pyrite ferrous disulfide (Pa-3, #205)
functional: HSE06
calculated VBM–CBM gap: 1.8 eV

SiSn (P-6m2), -1.6% biaxial strain in the (0001) plane
functional: PBE0
calculated VBM–CBM gap: 1.3 eV

Fe3Si (Pm-3m)
functional: PBEsol
intrinsic (phonon-limited) resistivity along the easy transport direction at 300 K: 43.90 uOhm cm
average phonon-limited current spin polarization: -19 %
unsigned mean current spin polarisation with phonon scattering alone: 19 %
max. current spin polarization P_max over all directions (e–ph scattering only): 19 %

AlB2N3 (I-4m2, #119), +1.6% biaxial strain in the (001) plane
functional: MACE-MPA-0+D3(BJ) (machine-learned potential)
strain energy: 5.696 meV atom⁻¹
average in-plane stress (tensile positive): 7.791 GPa